First-principles data

1. Ba2 Ga3 Si1 (Fmmm, no. 69): r2SCAN elastic constant C11 113 GPa, elastic constant C12 17.1 GPa, elastic constant C13 21.0 GPa, elastic constant C22 88.2 GPa, elastic constant C23 17.5 GPa, elastic constant C33 115 GPa
2. Au2 Pt1 Zn3 (P4/mmm, no. 123): r2SCAN E_form -0.34 eV atom⁻¹